{"formula": "I4NaTe", "sg": "No. 119", "xc": "r²SCAN+rVV10", "absorption of a small sphere in water (400 to 700 nm) [μm²/μm³]": 44, "absorption of a small sphere in water (700 to 1350 nm) [μm²/μm³]": 9.1}
{"formula": "AlCu3Sc2", "sg": "No. 194", "xc": "DFT-r2SCAN", "absorption of a small sphere in water (400 to 700 nm) [μm²/μm³]": 24, "absorption of a small sphere in water (700 to 1350 nm) [μm²/μm³]": 5.1}
{"formula": "AsNb3", "sg": "No. 86", "xc": "DFT-r2SCAN", "absorption of a small sphere in water (400 to 700 nm) [μm²/μm³]": 12, "absorption of a small sphere in water (700 to 1350 nm) [μm²/μm³]": 4.0}
{"formula": "PdPt2Rh", "sg": "No. 123", "xc": "DFT-r2SCAN", "absorption of a small sphere in water (400 to 700 nm) [μm²/μm³]": 10, "absorption of a small sphere in water (700 to 1350 nm) [μm²/μm³]": 2.0}
{"formula": "MnNi9V2", "sg": "No. 123", "xc": "DFT-r2SCAN", "absorption of a small sphere in water (400 to 700 nm) [μm²/μm³]": 8.2, "absorption of a small sphere in water (700 to 1350 nm) [μm²/μm³]": 2.4}
{"formula": "Au2Ga3Mg2", "sg": "No. 12", "xc": "DFT-r2SCAN", "absorption of a small sphere in water (400 to 700 nm) [μm²/μm³]": 12, "absorption of a small sphere in water (700 to 1350 nm) [μm²/μm³]": 3.5}
{"formula": "AsB2Mg2Rh5", "sg": "No. 127", "xc": "DFT-r2SCAN", "absorption of a small sphere in water (400 to 700 nm) [μm²/μm³]": 14, "absorption of a small sphere in water (700 to 1350 nm) [μm²/μm³]": 5.4}
{"formula": "W2Rh3Ir3", "sg": "P-6m2", "xc": "DFT-r2SCAN", "absorption of a small sphere in water (400 to 700 nm) [μm²/μm³]": 5.8, "absorption of a small sphere in water (700 to 1350 nm) [μm²/μm³]": 3.1}
{"formula": "Y2Cu15Al2", "sg": "R-3m", "xc": "DFT-r2SCAN", "absorption of a small sphere in water (400 to 700 nm) [μm²/μm³]": 23, "absorption of a small sphere in water (700 to 1350 nm) [μm²/μm³]": 2.7}
{"formula": "AlCuSr2", "sg": "No. 38", "xc": "DFT-r2SCAN", "absorption of a small sphere in water (400 to 700 nm) [μm²/μm³]": 37, "absorption of a small sphere in water (700 to 1350 nm) [μm²/μm³]": 6.3}
{"formula": "Au3Mg4Rh", "sg": "No. 123", "xc": "DFT-r2SCAN", "absorption of a small sphere in water (400 to 700 nm) [μm²/μm³]": 15, "absorption of a small sphere in water (700 to 1350 nm) [μm²/μm³]": 2.4}
{"formula": "CaRh6Sb4", "sg": "P-6m2", "xc": "DFT-r2SCAN", "absorption of a small sphere in water (400 to 700 nm) [μm²/μm³]": 15, "absorption of a small sphere in water (700 to 1350 nm) [μm²/μm³]": 5.1}
{"formula": "Zr5W", "sg": "Cm", "xc": "DFT-r2SCAN", "absorption of a small sphere in water (400 to 700 nm) [μm²/μm³]": 15, "absorption of a small sphere in water (700 to 1350 nm) [μm²/μm³]": 4.8}
{"formula": "Mg4ZnTa3N8", "sg": "R-3m", "xc": "DFT-r2SCAN", "absorption of a small sphere in water (400 to 700 nm) [μm²/μm³]": 4.9, "absorption of a small sphere in water (700 to 1350 nm) [μm²/μm³]": 11}
{"formula": "AuMgSn2Sr", "sg": "No. 119", "xc": "DFT-r2SCAN", "absorption of a small sphere in water (400 to 700 nm) [μm²/μm³]": 14, "absorption of a small sphere in water (700 to 1350 nm) [μm²/μm³]": 8.1}
{"formula": "Al3AuGe2Sr3", "sg": "No. 189", "xc": "DFT-r2SCAN", "absorption of a small sphere in water (400 to 700 nm) [μm²/μm³]": 14, "absorption of a small sphere in water (700 to 1350 nm) [μm²/μm³]": 3.3}
{"formula": "KS3V", "sg": "No. 11", "xc": "r²SCAN+rVV10", "absorption of a small sphere in water (400 to 700 nm) [μm²/μm³]": 14, "absorption of a small sphere in water (700 to 1350 nm) [μm²/μm³]": 4.0}
{"formula": "CuIrLa2", "sg": "No. 123", "xc": "DFT-r2SCAN", "absorption of a small sphere in water (400 to 700 nm) [μm²/μm³]": 16, "absorption of a small sphere in water (700 to 1350 nm) [μm²/μm³]": 7.4}
{"formula": "AlLaNi2", "sg": "No. 51", "xc": "DFT-r2SCAN", "absorption of a small sphere in water (400 to 700 nm) [μm²/μm³]": 18, "absorption of a small sphere in water (700 to 1350 nm) [μm²/μm³]": 5.4}
{"formula": "ScO", "sg": "R-3m", "xc": "DFT-r2SCAN", "absorption of a small sphere in water (400 to 700 nm) [μm²/μm³]": 39, "absorption of a small sphere in water (700 to 1350 nm) [μm²/μm³]": 7.4}
{"formula": "CrMo4V4", "sg": "No. 139", "xc": "DFT-r2SCAN", "absorption of a small sphere in water (400 to 700 nm) [μm²/μm³]": 9.5, "absorption of a small sphere in water (700 to 1350 nm) [μm²/μm³]": 3.7}
{"formula": "Au2NdSi2", "sg": "No. 139", "xc": "DFT-r2SCAN", "absorption of a small sphere in water (400 to 700 nm) [μm²/μm³]": 13, "absorption of a small sphere in water (700 to 1350 nm) [μm²/μm³]": 6.1}
{"formula": "B3CoW3", "sg": "No. 63", "xc": "DFT-r2SCAN", "absorption of a small sphere in water (400 to 700 nm) [μm²/μm³]": 12, "absorption of a small sphere in water (700 to 1350 nm) [μm²/μm³]": 4.0}
{"formula": "CuGa4PtSc2", "sg": "No. 38", "xc": "DFT-r2SCAN", "absorption of a small sphere in water (400 to 700 nm) [μm²/μm³]": 13, "absorption of a small sphere in water (700 to 1350 nm) [μm²/μm³]": 4.4}